Computed values

1. hexagonal W (#191): DFT (r2SCAN) DOS within ~0.2 eV of E_F 1.250 states/eV per atom, Fermi-surface average of v_F 3.673 10⁵ m/s
2. orthorhombic HfNbN2 (#59): DFT (PBEsol) DOS within ~0.2 eV of E_F 0.375 states/eV per atom
3. orthorhombic Cu2PbTe3 (#44): optPBE-vdW DOS within ~0.2 eV of E_F 0.676 states/eV per atom
4. Lu2CuAl3 (P3m1): DFT (PBEsol) DOS within ~0.2 eV of E_F 0.494 states/eV per atom, modulus of rigidity (Hill average) 52.61 GPa, VRH Young's modulus 129.7 GPa, C11 167.9 GPa, C12 60.63 GPa, C13 56.09 GPa
5. tetragonal YInOTe2 (#129), on the lattice of YInOSe2: LAK DOS within ~0.2 eV of E_F 0.181 states/eV per atom
6. rhombohedral Ge6SiC (#160): hybrid DFT (HSE06) DOS within ~0.2 eV of E_F 0.056 states/eV per atom
7. Mg3PtGa3Ge2 (P-62m): DFT (PBEsol) DOS within ~0.2 eV of E_F 0.172 states/eV per atom
8. rhombohedral MgSc2O (#166): DFT (r2SCAN) DOS within ~0.2 eV of E_F 0.600 states/eV per atom, Fermi-surface average of v_F 2.926 10⁵ m/s, modulus of rigidity (Hill average) 43.00 GPa, VRH Young's modulus 109.7 GPa, C11 180.6 GPa, C12 34.38 GPa
9. AuZn5 (P-62m), (10-10) surface, 8.2 Å film: vdW-DF-C09 (remark: doubtful) DOS within ~0.2 eV of E_F 0.313 states/eV per atom
10. orthorhombic In3B2SbAs4 (#44): DFT-LDA DOS within ~0.2 eV of E_F 0.123 states/eV per atom
11. rhombohedral Ni3Te4 (#166): DFT (r2SCAN) DOS within ~0.2 eV of E_F 0.674 states/eV per atom
12. orthorhombic IrCuZn6 (#25): hybrid DFT (HSE06) DOS within ~0.2 eV of E_F 0.251 states/eV per atom
13. hexagonal FePtSi (#194): PBEsol+SOC DOS within ~0.2 eV of E_F 0.913 states/eV per atom, maximum atom-resolved spin moment 2.358 μ_B, maximum absolute site-resolved orbital moment m_orb 0.048 μ_B
14. tetragonal MnFeCoNi (#119): DFT-LDA DOS within ~0.2 eV of E_F 1.256 states/eV per atom, Fermi-surface average of v_F 2.375 10⁵ m/s, spin polarization ratio near the Fermi energy 33.24 %, maximum atom-resolved spin moment 1.870 μ_B
15. orthorhombic W3SeS (#63): r2SCAN+D3(BJ) (remark: doubtful) DOS within ~0.2 eV of E_F 0.665 states/eV per atom
16. orthorhombic LaYRhPd (#38): DFT (r2SCAN) DOS within ~0.2 eV of E_F 0.587 states/eV per atom, Fermi-surface average of v_F 4.482 10⁵ m/s, isotropically averaged Drude plasma energy 3.998 eV, mean ρ_0 × λ over crystal directions 15.21 10⁻¹⁶ Ω m²
17. tetragonal Ni3HgAl2 (#123), on the lattice of Ni3ZnAl2: SG4 DOS within ~0.2 eV of E_F 0.429 states/eV per atom
18. VPd7 (I4/mmm): LAK (remark: doubtful: the average over energy may be far from the value at the Fermi level itself, and can even change the other way) DOS within ~0.2 eV of E_F 0.823 states/eV per atom
19. Ti6PdIn (Pm-3), at 1.5 GPa: DFT (PBEsol) DOS within ~0.2 eV of E_F 1.273 states/eV per atom
20. MgLa2 (Cmcm), +0.5% biaxial strain in the (001) plane: r2SCAN+D3(BJ) DOS within ~0.2 eV of E_F 1.110 states/eV per atom
21. 2H-TaS2, +3% uniaxial strain along [11-20]: BEEF-vdW DOS within ~0.2 eV of E_F 0.821 states/eV per atom, E_strain 8.461 meV/atom, uniaxial normal stress (compression negative) 4.262 GPa
22. tetragonal Hg5Al2 (#139), at 2.5 GPa: DFT (r2SCAN) DOS within ~0.2 eV of E_F 0.350 states/eV per atom
23. Ti3RuAg4 (P4/mmm), on the lattice of Ti3RuPd4: r2SCAN+D3(BJ)-ATM DOS within ~0.2 eV of E_F 0.603 states/eV per atom, spin polarization ratio near the Fermi energy 4.78 %, maximum atom-resolved spin moment 0.695 μ_B
24. orthorhombic La2AlSi2 (#71), on the lattice of La2InSi2: vdW-DF-cx DOS within ~0.2 eV of E_F 0.774 states/eV per atom
25. monoclinic In2SnBi2 (#12), -0.5% biaxial strain in the (100) plane: DFT (PBEsol) (remark: doubtful) DOS within ~0.2 eV of E_F 0.475 states/eV per atom, E_strain 0.381 meV/atom
26. rhombohedral InAl4N4Sb (#160): hybrid DFT (HSE06) DOS within ~0.2 eV of E_F 0.083 states/eV per atom
27. orthorhombic MoCu2B4 (#71): rMS-RPBEl DOS within ~0.2 eV of E_F 0.554 states/eV per atom
28. (100) tetragonal Y2ScTe2 surface (#127), 12.0 Å film: r2SCAN+SOC DOS within ~0.2 eV of E_F 1.000 states/eV per atom
29. rhombohedral SbGaSeTe2 (#160), at 4 GPa: rev-vdW-DF2 DOS within ~0.2 eV of E_F 0.235 states/eV per atom
30. La2Rh2Zn, thin (001)-oriented layer, about 12 Å thick (on the ordered crystal's own axes), with Cu for the outermost Rh: DFT (PBEsol) DOS within ~0.2 eV of E_F 0.754 states/eV per atom
31. Hf5ZrC2P2 (Amm2), +3% biaxial strain in the (100) plane: vdW-DF-C09 DOS within ~0.2 eV of E_F 0.399 states/eV per atom
32. (10-10) rhombohedral LaIr2PdAl4 surface (#166), 3.7 Å film: r2SCAN+SOC (remark: doubtful) DOS within ~0.2 eV of E_F 0.534 states/eV per atom